DFT results

1. amorphous InGaZnO4, As on Ga's site, mean over sites, Fermi level at the valence band's top, against black As and α-Ga: r2SCAN (remark: the same calculation in HSE06 failed its lab check; a learned potential made the glass; only 3 of 6 sites gave a value) formation energy of the defect with charge -1 5.06 eV
2. a-N40O20Si40, substitutional C on the Si site, site-mean value, E_F = 0 eV relative to the VBM, reservoirs graphite and elemental Si: r2SCAN (remark: the same calculation in HSE06 failed its lab check in oxides; a learned potential made the glass) formation energy of the defect with charge +1 5.39 eV, formation energy of the defect with charge 0 5.48 eV, formation energy of the defect with charge -1 8.22 eV, formation energy of the defect with charge -2 10.28 eV
3. amorphous LaAlO3, Y on La's site, mean over sites, Fermi level at the valence band's top, against hcp Y and double hcp La: r2SCAN (remark: the same calculation in HSE06 failed its lab check; a learned potential made the glass) formation energy of the defect with charge +1 -0.29 eV, formation energy of the defect with charge 0 -0.09 eV, formation energy of the defect with charge -1 3.94 eV
4. a-O71.43Ta28.57, F at an interstitial site, site-averaged, E_F − E_VBM = 0, F2 molecules as the reservoir: r2SCAN (remark: the same calculation in HSE06 failed its lab check; a learned potential made the glass) formation energy of the defect with charge 0 -0.91 eV, formation energy of the defect with charge -1 -0.67 eV
5. a-N18.18O45.45Si36.36, Li at an interstitial site, site-averaged value, E_F = E_v, μ(Li) = E(bcc Li) per atom: r2SCAN (remark: the same calculation in HSE06 failed its lab check in oxides; a learned potential made the glass) formation energy of the defect with charge +1 -3.26 eV, formation energy of the defect with charge 0 -0.01 eV
6. a-Al42.86N14.29O42.86, substitutional F on the O site, average over sites, Fermi level at the valence band maximum, referenced to the F2 and O2 molecules: r2SCAN (remark: the same calculation in HSE06 failed its lab check in oxides; a learned potential made the glass) formation energy of the defect with charge +1 -1.45 eV, formation energy of the defect with charge 0 2.14 eV, formation energy of the defect with charge -1 4.96 eV
7. a-O66.67Ti33.33, K at an interstitial site, site-averaged value, E_F = E_v, μ(K) = E(bcc K) per atom: r2SCAN (remark: the same calculation in HSE06 failed its lab check; a learned potential made the glass) formation energy of the defect with charge +1 -3.59 eV, formation energy of the defect with charge 0 -0.72 eV